At the r2SCAN level, BaSm2FeS5 (I4/mcm) shows a mean field temperature without 4f moments of 271 K, a Curie Weiss temperature without 4f moments of 271 K and a magnon bandwidth of 70 meV.
According to HSE06 + spin-orbit coupling, hole-type charge carriers in SrAl2Ge2O8 (P-3) (remark: The holes are so heavy that they may hop rather than move in bands, which the calculation assumes) has a Seebeck coefficient at 900 K (doping 1e+18 per cm³) of 866 μV/K, a Seebeck coefficient at 900 K (doping 1e+19 per cm³) of 668 μV/K, a Seebeck coefficient at 900 K (doping 1e+20 per cm³) of 470 μV/K and a Seebeck coefficient at 900 K (doping 1e+21 per cm³) of 274 μV/K.